DFT results

## AgAuPtY (space group F-43m)
r2SCAN meta-GGA results
N(EF) with SOC: 0.35 per eV per atom

## AgGeNbO5 (space group C2/c), hole-type charge carriers
HSE06 + spin-orbit coupling results
remark: The holes are so heavy that they may hop rather than move in bands, which the calculation assumes
thermopower at 600 K for a doping level of 1e+18 cm⁻³: 801 μV/K
thermopower at 600 K for a doping level of 1e+19 cm⁻³: 602 μV/K
thermopower at 600 K for a doping level of 1e+20 cm⁻³: 404 μV/K
thermopower at 600 K for a doping level of 1e+21 cm⁻³: 203 μV/K

## CuNi6Pt5 (space group Immm)
r2SCAN + spin-orbit coupling results
spin magnetisation: 0.53 T

## Fe4MgRh5 (space group P4/mmm)
r2SCAN meta-GGA results
compression modulus: 187 GPa

## Hf2Mg3N6Ta (space group C2/m)
r2SCAN meta-GGA results
Bader partial charge averaged over Mg sites: 1.73 e
Bader partial charge averaged over Hf sites: 2.31 e
Bader partial charge averaged over Ta sites: 2.36 e
Bader partial charge averaged over N sites: -2.03 e

## HfSc4Zr (space group C2/c)
r2SCAN meta-GGA results
spin contribution to the total magnetic moment with SOC: 1.66 μB per formula unit

## InSbSe (space group Pm)
r2SCAN+rVV10 results
calculated minimum direct band gap: 1.35 eV

## PtZn5Zr (space group P4/mmm)
r2SCAN meta-GGA results
Zr 4d electron count per atom (filled states): 4.0
centroid of the occupied Zr 4d PDOS (EF = 0): -1.93 eV
Pt 5d electron count per atom (filled states): 9.3
centroid of the occupied Pt 5d PDOS (EF = 0): -3.62 eV
Zn 3d electron count per atom (filled states): 10
centroid of the occupied Zn 3d PDOS (EF = 0): -7.25 eV

## S6SnTiZr (space group Cm), +1.6% equibiaxial strain in (001), other strain components zero
MACE-MPA-0+D3(BJ) (machine-learned potential) results
lowest optical phonon frequency at Γ (imaginary shown as negative): -89.34 cm⁻¹

## vanadium (V) (space group Pm-3n), neutral O interstitial (O_i), pure-element reservoirs, 32-atom supercell
optPBE-vdW results
remark: doubtful: it includes the strain energy of another functional's geometry
E_f: -3.82 eV

## amorphous Al0.6Hf0.28Si0.12O1.035N0.443
r2SCAN+rVV10 results
remark: a learned potential made the glass; this method failed its lab check; its conductivities tend to be low
AF thermal conductivity at room temperature: 0.940 W m⁻¹ K⁻¹
α(300 K): 0.398 mm²/s

## Sc2PBi (space group P63/mmc)
HISS results
remark: without LO-TO splitting
highest phonon wavenumber at q = 0 (without LO–TO splitting): 301 cm⁻¹